Simulation summary

According to r2SCAN+rVV10, orthorhombic SiSe (silicon monoselenide) (Cmc21, #36) has a bulk modulus of 30 GPa.

According to r2SCAN meta-GGA, hexagonal La2RbC6O6N6Cl (P63/m, #176) has a bulk modulus of 59 GPa.

At the r2SCAN meta-GGA level, trigonal Ir2NaO6 (P-31m, #162) shows a bulk modulus of 65 GPa.

At the r2SCAN meta-GGA level, monoclinic Ga2Ni4LaCa2 (C2/m, #12) shows a bulk modulus of 75 GPa.

At the r2SCAN+rVV10 level, cubic AcAs (Fm-3m, #225) shows a bulk modulus of 66 GPa.

According to r2SCAN meta-GGA, tetragonal Ni9Hf2Sc (P4/mmm, #123) has a bulk modulus of 185 GPa.

At the PET-OMat-S (machine-learned potential) level, ZrRuAu2 (P4/mmm) shows a bulk modulus of 177 GPa.

At the r2SCAN meta-GGA level, orthorhombic Pt24Ca7LiO48 (Cmmm, #65) shows a bulk modulus of 206 GPa.

At the r2SCAN meta-GGA level, Cu2HgSiSe2S2 (C2) shows a bulk modulus of 73 GPa.

At the r2SCAN meta-GGA level, ZrNiRhZn (I-4m2) shows a bulk modulus of 173 GPa.

At the r2SCAN meta-GGA level, hexagonal PdNiGe (P-62m, #189) shows a bulk modulus of 180 GPa.

According to PET-OMat-S (machine-learned potential), trigonal HgCd5S4Te2 (P3m1, #156) has a bulk modulus of 44 GPa.

According to r2SCAN meta-GGA, monoclinic Ni3Fe3P2 (C2, #5) has a bulk modulus of 183 GPa.

At the r2SCAN meta-GGA level, trigonal Cu2YBaGe2 (P-3m1, #164) shows a bulk modulus of 68 GPa.

According to r2SCAN meta-GGA, orthorhombic Y3CaSe4 (Cmmm, #65) has a bulk modulus of 76 GPa.

At the r2SCAN+U level, Ca6MnO8 (Fm-3m) shows a bulk modulus of 116 GPa.